Calculated properties

LiInO2 [I41/amd] by PBEsol => unit cell volume 174.5 Å³, number of formula units Z 4, volume per atom 10.91 Å³
Cs2KAlCl6 [Fm-3m] by MACE-MPA-0 (machine-learned potential) => unit cell volume (40 atoms) 1264 Å³, volume per atom 31.60 Å³
Ca24Mg7PtO32 [C2/m] by PBE0 => unit cell volume (128 atoms) 1638 Å³
TaAuCu [P4/nmm] by PET-OMat-S (machine-learned potential) => unit cell volume (Z = 2) 96.44 Å³